Sr$_2$MnHfO$_6$ (I4/m, tetragonal) (temp. 300 K) was studied in r2SCAN+U, where its 3rd-order/2nd-order force ratio in percent for thermal displacements with classical statistics equals 12, its four-phonon scattering as a percentage of all scattering of heat-carrying phonons equals 15 and its tunnelling contribution as a percentage of thermal conductivity equals 12.
ZnFe(CO$_3$)$_2$ (P-1, triclinic) (temp. 600 K) was studied in r2SCAN+U, where its 3rd-order/2nd-order force ratio in percent for thermal displacements with classical statistics equals 17, its four-phonon scattering as a percentage of all scattering of heat-carrying phonons equals 17 and its tunnelling contribution as a percentage of thermal conductivity equals 19.
Within r²SCAN, spinel ZnSc$_2$O$_4$ (temp. 300 K) is found to have a 3rd-order/2nd-order force ratio in percent for thermal displacements with classical statistics of 16, a four-phonon scattering as a percentage of all scattering of heat-carrying phonons of 6 and a tunnelling contribution as a percentage of thermal conductivity of 4.
BaAl2Sb2O7 (R32) (at 600 K) was studied in r²SCAN, where its 3rd-order/2nd-order force ratio in percent for thermal displacements with classical statistics equals 23, its four-phonon scattering as a percentage of all scattering of heat-carrying phonons equals 25 and its tunnelling contribution as a percentage of thermal conductivity equals 22.
Within r2SCAN+rVV10, Cd$_3$Te$_2$Se (Cc, monoclinic) (temp. 300 K) is found to have a 3rd-order/2nd-order force ratio in percent for thermal displacements with classical statistics of 25, a four-phonon scattering as a percentage of all scattering of heat-carrying phonons of 29 and a tunnelling contribution as a percentage of thermal conductivity of 4.
Within r²SCAN, Rb$_4$MgF$_6$ (R-3c, rhombohedral) (temp. 300 K) is found to have a 3rd-order/2nd-order force ratio in percent for thermal displacements with classical statistics of 25, a four-phonon scattering as a percentage of all scattering of heat-carrying phonons of 14 and a tunnelling contribution as a percentage of thermal conductivity of 26.
CsCl-type RhIn (temp. 300 K) was studied in r²SCAN, where its 3rd-order/2nd-order force ratio in percent for thermal displacements with classical statistics equals 18, its four-phonon scattering as a percentage of all scattering of heat-carrying phonons equals 15 and its tunnelling contribution as a percentage of thermal conductivity equals 1.
Within r²SCAN, Mg$_6$PdO$_8$ (Fm-3m, cubic) (temp. 600 K) is found to have a 3rd-order/2nd-order force ratio in percent for thermal displacements with classical statistics of 20, a four-phonon scattering as a percentage of all scattering of heat-carrying phonons of 9 and a tunnelling contribution as a percentage of thermal conductivity of 11.